Computed values

[DFT-PBEsol] W2Mo4AlGa [Pmmm]: density of states within about 0.4 eV of the Fermi energy = 0.416 states/eV per atom, Voigt–Reuss–Hill shear modulus = 135.3 GPa, modulus of elasticity (Hill average) = 344.6 GPa, highest Γ-point phonon frequency of the simulation cell = 355.9 cm⁻¹, alloy formation enthalpy from the P42/mmc parent compounds WMo2Al and WMo2Ga = -0.715 meV/atom, Poisson's ratio (Voigt–Reuss–Hill average) = 0.274
[DFT-PBEsol] WPd7 [I4/mmm], Cu substituting for Pd (next to 8 Pd and 4 W), 14.3% Cu: density of states within about 0.4 eV of the Fermi energy = 0.928 states/eV per atom
[WC] RuPt3 [Pm-3m]: density of states within about 0.4 eV of the Fermi energy = 1.414 states/eV per atom
[DFT-r2SCAN] Hf3ZrBi2As2 [P3m1, No. 156]: density of states within about 0.4 eV of the Fermi energy = 0.297 states/eV per atom
[BEEF-vdW] Mg2Zn3Ga4 [Fmmm], In substituting for Ga, 1 in 16: density of states within about 0.4 eV of the Fermi energy = 0.342 states/eV per atom
[r2SCAN+SOC] YGa2 [Fd-3m, No. 227]: density of states within about 0.4 eV of the Fermi energy = 0.393 states/eV per atom
[DFT (LDA)] TiFeO4 [I-4m2, No. 119], Co_Fe, substituted fraction x = 1/5: density of states within about 0.4 eV of the Fermi energy = 0.474 states/eV per atom, degree of spin polarisation around EF = -49.11 %, total spin magnetic moment of the cell = 12.42 Bohr magnetons, maximum local spin moment = 2.469 Bohr magnetons
[WC] IrCo5Ni4 [P3m1, No. 156], Pd_Ni (site 2 of 4), Pd doping level: 25%: density of states within about 0.4 eV of the Fermi energy = 1.150 states/eV per atom, degree of spin polarisation around EF = -44.88 %, total spin magnetic moment of the cell = 10.79 Bohr magnetons, maximum local spin moment = 1.789 Bohr magnetons
[optB88-vdW] La3Pd4Zn4 [Immm, No. 71]: density of states within about 0.4 eV of the Fermi energy = 0.547 states/eV per atom
[OFR2] CsCl-type YbZn, Au_Zn, substituted fraction x = 1/16 (remark: doubtful): density of states within about 0.4 eV of the Fermi energy = 0.547 states/eV per atom
[AM05] Sr5Tl3 [Fmmm, No. 69]: density of states within about 0.4 eV of the Fermi energy = 1.071 states/eV per atom
[HISS] Hf2ZrTi3N6 [P3m1, No. 156], substitutional vanadium impurity at the Hf site (site 2 of 2), substituted fraction x = 1/8 (remark: doubtful: the average over energy may be far from the value at the Fermi level itself, and can even change the other way): density of states within about 0.4 eV of the Fermi energy = 0.229 states/eV per atom
[rev-vdW-DF2] YZnSn [P63/mmc], La substituting for Y (next to 6 Zn), 1 in 12: density of states within about 0.4 eV of the Fermi energy = 0.214 states/eV per atom
[r2SCAN+SOC] LaNi2Al3 [P6/mmm, No. 191], Y_La, substituted fraction x = 1/9: density of states within about 0.4 eV of the Fermi energy = 0.614 states/eV per atom
[DFT-PBEsol] Hf3CoSi3 [C2/m, No. 12], Sb_Si (next to 3 Co, 5 Hf and 1 Si), Sb doping level: 16.7% (remark: doubtful: the average over energy may be far from the value at the Fermi level itself, and can even change the other way): density of states within about 0.4 eV of the Fermi energy = 0.485 states/eV per atom
[v2-sregTM] Hf3TiPd2 [P4mm]: density of states within about 0.4 eV of the Fermi energy = 0.713 states/eV per atom